Calculated properties

1. BAsO3 (P21/c): r²SCAN+rVV10 elastic constant C11 55.6 GPa, elastic constant C12 1.5 GPa, elastic constant C13 17.7 GPa, elastic constant C22 43.7 GPa, elastic constant C23 28.3 GPa, elastic constant C33 44.3 GPa
2. WSeS/MoTe2 vdW heterojunction: r²SCAN+rVV10 with HSE06 band edges (remark: this method failed a lab check: barrier for holes) valence band offset (MoTe2 relative to WSeS) 0.782 eV
3. Nb2WSeS5 (Cm): r²SCAN+rVV10 absorptive part of the interband relative permittivity at 3 eV 12, absorptive part of the interband relative permittivity at 5 eV 12
4. NZP-type calcium titanium phosphate, point defect V_O⁰, 18f site at (0.07, 0.21, 0.69), O-rich conditions: r²SCAN defect formation enthalpy ΔHf 4.54 eV
5. SrLaCu10 (Pmmm, orthorhombic): r²SCAN spectral extent of optical hyperbolicity 0.00 eV, mean interband ε″ (800–2500 nm) 41
6. Ca2MgAsP (Cmc21, orthorhombic): r²SCAN average Bader volume per Ca atom 14.8 Å3, average Bader volume per Mg atom 6.6 Å3, average Bader volume per As atom 46.0 Å3, average Bader volume per P atom 39.3 Å3
7. MgTaPd4 (C2/m): r²SCAN Ta-5d N(EF) per eV per Ta atom 1.09, Pd-4d N(EF) per eV per Pd atom 0.25
8. Sc4C2TeSe (P-6m2): r²SCAN ε′(633 nm) 13, imaginary part of the dielectric function at 633 nm 8.3
9. CdInAsS (R3m, rhombohedral), point defect N_S: HSE (0/1-) level relative to the valence band maximum 0.04 eV, (0/1-) level's depth below the conduction band minimum 0.88 eV
10. YPaSe4 (C2/m): r²SCAN+rVV10 maximum phonon wavenumber 238 cm^-1, maximum longitudinal phonon frequency at the Gamma point 238 cm^-1, phonon band center 134 cm^-1, Debye temp. (from avg. phonon frequency) 257 K, largest phonon band gap 0 cm^-1, vibrational zero-point energy 24.9 meV atom⁻¹
11. Mg2Pd2Pt4P (I4/mmm): r²SCAN (remark: elastically unstable) elastic constant C11 159 GPa, elastic constant C12 234 GPa, elastic constant C13 129 GPa, elastic constant C33 224 GPa, elastic constant C44 -20.2 GPa, elastic constant C66 40.4 GPa
12. Sr4Au3Sb (I4/mmm, tetragonal), under biaxial strain of +1% in the (001) plane: HSE N(E) within ~0.2 eV of EF 0.463 states/eV per atom, E_strain 1.776 meV atom⁻¹, average in-plane normal stress (+ tensile, − compressive) 0.800 GPa
13. Hf4GaAlC2 (P-6m2, hexagonal): r²SCAN DOS(EF) 0.27 per eV per atom
14. LaSnSb2 (P4/nmm, tetragonal): r²SCAN+rVV10 DOS at EF with SOC 0.52 per eV per atom
15. weberite-type Y3TaO7 (C2221, orthorhombic), point defect O_i, growth conditions giving the lowest defect formation energy: r²SCAN with HSE06 band edges (remark: further charges may be stable) formation energy (EF = Eg/2) -0.47 eV
16. Ti3WIr2 (Cmmm, orthorhombic): r²SCAN electric field gradient (EFG) Vzz at tungsten nuclei -26.6 ×10²¹ V/m²
17. Ca2Co3O8 (P-1, triclinic), (001) slab, outermost layer Ca, subsurface 4 O: r²SCAN+U mean surface energy γ 1.16 J/m², mean direction-averaged surface stress (tensile positive) -1.0 N/m
18. SrAu2Sn2 (P21/m, monoclinic), (100) slab, 9.5 Å thick layer: GGA-PBEsol vacuum work function 3.96 eV
19. BaSnSi2O6 (Cmcm, orthorhombic), hole transport: HSE06+SOC (remark: The holes are so heavy that they may hop rather than move in bands, which the calculation assumes) thermoelectric power (TEP) at 600 K with doping of 1e+18 per cubic centimetre 793 μV/K, thermoelectric power (TEP) at 600 K with doping of 1e+19 per cubic centimetre 595 μV/K, thermoelectric power (TEP) at 600 K with doping of 1e+20 per cubic centimetre 396 μV/K, thermoelectric power (TEP) at 600 K with doping of 1e+21 per cubic centimetre 198 μV/K
20. CaAl2O4 (P21/c), (010) surface: r²SCAN surface energy 1.54 J/m²
21. KNa11Al4F24 (R3, rhombohedral), (02-21) slab: r²SCAN (remark: perhaps lowered by a distortion) surface energy 0.52 J/m²
22. RaAgAmTe3 (Cmcm): r²SCAN+rVV10 centre of gravity of the occupied Te 5s states with respect to the Fermi energy -10.53 eV, 5p orbital population per Te atom (occupied states) 4.7, centre of gravity of the occupied Te 5p states with respect to the Fermi energy -2.05 eV
23. Ga2Se3 (C2/m): r²SCAN+rVV10 in-plane electron effective mass 0.23 m_0, conduction-band density-of-states effective mass 0.56 m_0, conduction-band effective DOS at 300 K 1.1e+19 cm^-3, energy of the next conduction band above the lowest one 0.02 eV, hole eff. mass 0.65 m_0, in-plane hole effective mass 0.44 m_0
24. olivine-type LiInSiO4: r²SCAN bulk modulus K 112 GPa
25. C8H12Cd2O11 (P-1, triclinic): r²SCAN+rVV10 shifted to the HSE06 gap long-wavelength refractive index 1.65, high-frequency dielectric constant 2.72, n at 589 nm 1.67, long-wavelength refractive-index anisotropy 0.144, birefringence at 589 nm 0.152, Abbe number 57
26. Ga2As2H2ICl (P3m1): HSEsol theoretical VBM–CBM gap 1.30 eV
27. La2Pt4AuSn3 (P-4m2, tetragonal): r²SCAN 5d orbital population per Au atom (occupied states) 9.6, centre of gravity of the occupied Au 5d states with respect to the Fermi energy -4.51 eV, 5s orbital population per Sn atom (occupied states) 1.4, centre of gravity of the occupied Sn 5s states with respect to the Fermi energy -7.98 eV, 5p orbital population per Sn atom (occupied states) 2.8, centre of gravity of the occupied Sn 5p states with respect to the Fermi energy -3.41 eV
28. orthorhombic perovskite strontium hafnium oxide (Pnma, orthorhombic): r²SCAN (remark: without LO-TO splitting) highest optical phonon frequency at Γ 813 cm^-1
29. RbAgSrCl4 (P21/m, monoclinic): HSE theoretical lowest direct bandgap 4.72 eV, theoretical band gap including spin-orbit coupling 4.63 eV
30. CaZn9Al2 (I41/amd, tetragonal): r²SCAN DOS(EF) 0.27 per eV per atom
31. YZrRu2 (P4/mmm): r²SCAN average Bader volume per Y atom 13.4 Å3, average Bader volume per Zr atom 14.0 Å3, average Bader volume per Ru atom 22.9 Å3
32. Y5Tl3 (P63/mcm): r²SCAN ratio of absorption cross-section to particle volume for a small sphere suspended in water at wavelengths of 400 to 700 nm 22 μm²/μm³, ratio of absorption cross-section to particle volume for a small sphere suspended in water at wavelengths of 700 to 1350 nm 5.7 μm²/μm³